formula & space group & functional & remark & result \\
\hline
PdCu$_2$ & C2/m & r2SCAN & - & stiffness matrix element C$_{11}$ 243 GPa; stiffness matrix element C$_{12}$ 155 GPa; stiffness matrix element C$_{13}$ 112 GPa; stiffness matrix element C$_{22}$ 218 GPa; stiffness matrix element C$_{23}$ 138 GPa; stiffness matrix element C$_{33}$ 258 GPa \\
Fr$_2$MnI$_6$ & Fm$\bar{3}$m & MGGAC & doubtful: so small a gap may close between the k-points & computed band gap 0.05 eV \\
MgGaAlTe4 & I-4 & r²SCAN with spin–orbit coupling & - & intrinsic σ/τ at 900 K 0.00048 ×10¹⁸ per Ω m s \\
Hf (0001) in contact with CaF$_2$ (111) & - & r²SCAN+rVV10 with HSE06 band edges & - & φ$_{Bn}$ 2.79 eV \\